DFT results

Hg0.0625Zn0.9375Te/Zn0.1875Cd0.8125Se on InP(001) by HSE06 + spin-orbit coupling => electron barrier from the first layer into the second -1.330 eV, hole barrier from the first layer into the second 0.977 eV, computed first layer's gap 1.811 eV, computed second layer's gap 1.458 eV
VCo [P4/nmm] by r2SCAN-L => computed band gap 0.00 eV